Calculated properties

chalcopyrite AgGaS2 [I-42d] by HSE06 (remark: doubtful: two programs disagree under PBEsol) -> c lattice constant 10.45 Å, mean nearest-neighbour (NN) distance of gallium for a coordination number of 4 2.289 Å [experiment: c = 10.28 Å]